First-principles data

La4Se5S [Immm, no. 71] by r²SCAN+rVV10 -> unit cell volume 622.8 Å³, number of formula units Z 2, volume per atom 31.14 Å³
Pb2ZrTiO6 [R3m] by GGA-PBEsol -> unit cell volume (hexagonal axes, 30 atoms) 399.6 Å³
Ag2HgGeTe3S [Cm, no. 8] by MACE-MPA-0 (machine-learned potential) -> unit cell volume (16 atoms) 496.8 Å³, volume per atom 31.05 Å³
In3PAs2 [Imm2] by GFN1-xTB (tight binding) -> unit cell volume 330.2 Å³, number of atoms in the cell 12, volume per atom 27.51 Å³
TiSiO4 [C222_1, no. 20] by GGA-PBE -> unit cell volume (Z = 8) 934.0 Å³
scandium germanide ScGe [Cmcm, no. 63] by HSE06 -> unit cell volume 152.2 Å³, number of formula units Z 4
B1 CdS by PET-OMat-S (machine-learned potential) -> unit cell volume 166.8 Å³, number of formula units Z 4
lithium beryllium hydride Li2BeH4 [Fd-3m, no. 227] by GGA-PBE -> unit cell volume (Z = 8) 413.8 Å³